DFT results

With DFT (r2SCAN), we obtain for orthorhombic Sc₃PN (space group Pnma) a volume of the unit cell of 316.8 Å³ and a number of formula units Z of 4. Calculations on rhombohedral Ga₄Al₃P₇ (space group R3m) with GFN1-xTB (tight binding) yield a cell volume (hexagonal axes) of 925.1 Å³ and a number of atoms in the cell of 42. Calculations on tetragonal titanium trialuminide (space group P4/mmm) with DFT (PBEsol) yield a unit cell volume of 64.48 Å³ and a number of formula units Z of 1. With DFT (PBEsol), we obtain for antifluorite disodium selenide a unit-cell volume of 310.7 Å³, a number of formula units Z of 4 and a volume per atom of 25.89 Å³. With DFT (r2SCAN), we obtain for monoclinic BaCa₃Ag₄Sn₄ (space group C2) a unit cell volume of 627.2 Å³ and a number of formula units Z of 2. Calculations on monoclinic Li₄BiGaO₆ (space group C2) with DFT (r2SCAN) yield a unit cell volume of 232.6 Å³ and a number of formula units Z of 2. Calculations on hexagonal cesium manganese triiodide (space group P6₃/mmc) with PW91+U yield a unit cell volume (Z = 2) of 433.8 Å³ and a volume per atom of 43.38 Å³. With DFT (PBE), we obtain for monoclinic CuScSi₂O₆ (space group C2/c) a volume of the conventional unit cell (Z = 4) of 575.7 Å³. Calculations on CaTi2In4 (space group I4/mmm) with DFT (LDA) yield a unit-cell volume (Z = 2) of 291.5 Å³. Calculations on B4 magnesium monosulfide with DFT (LDA) yield a volume of the conventional unit cell of 89.74 Å³ and a number of atoms in the cell of 4. Calculations on Mg2SOCl2 (space group C2) with HSE06+D3 yield a unit cell volume (12 atoms) of 227.5 Å³ and a volume per atom of 18.96 Å³. With r2SCAN+rVV10, we obtain for monoclinic Mg₄ZnO₅ (space group C2/m) a unit cell volume of 186.2 Å³ and a number of formula units Z of 2. Calculations on monoclinic Lu₂WO₆ (space group P2/c) with hybrid DFT (HSE06) yield a unit cell volume of 431.3 Å³, a number of formula units Z of 4 and a volume per atom of 11.98 Å³. Calculations on Hf3TiO8 (space group Amm2) with MACE-MPA-0 (machine-learned potential) yield a unit cell volume of 264.5 Å³, a number of atoms in the cell of 24 and a volume per atom of 11.02 Å³. Calculations on tetragonal Mg₄RhCu (space group P4/mcc) with DFT (r2SCAN) yield a volume of the unit cell of 219.7 Å³ and a number of formula units Z of 2. Calculations on monoclinic Ag₃Cu₅ (space group Cm) with hybrid DFT (HSE06) yield a conventional cell volume of 229.6 Å³, a number of formula units Z of 2 and a volume per atom of 14.35 Å³. Calculations on monoclinic ordered Ba₁.₅Sr₀.₅SiS₄ (space group C2) with hybrid DFT (HSE06) yield a volume of the unit cell (28 atoms) of 779.7 Å³. Calculations on orthorhombic NbCoCu (space group Imma) with DFT (PBEsol) yield a unit-cell volume (Z = 4) of 153.0 Å³. With DFT (LDA), we obtain for AlB2-type hafnium diboride (space group P6/mmm) a volume of the unit cell of 28.62 Å³ and a number of atoms in the cell of 3. Calculations on triclinic AgAuMn₂F₆ (space group P1̄) with PBE+U yield a unit cell volume of 292.2 Å³ and a number of formula units Z of 2. Calculations on orthorhombic Na₂HgBr₄ (space group Cmmm) with DFT (LDA) yield a conventional cell volume of 382.6 Å³ and a number of formula units Z of 2. Calculations on tetragonal ordered PbSe₀.₂₅Te₀.₇₅ (space group P4/mmm) with DFT (PBEsol) yield a unit cell volume (8 atoms) of 258.0 Å³ and a volume per atom of 32.25 Å³. Calculations on orthorhombic ZrNi₂Cu₃ (space group Cmmm) with DFT (r2SCAN) yield a conventional cell volume of 157.0 Å³ and a number of atoms in the cell of 12. With DFT (r2SCAN), we obtain for triclinic SrLa₃Ta₂V₂O₁₂ (space group P1) a unit cell volume (20 atoms) of 256.8 Å³ and a volume per atom of 12.84 Å³.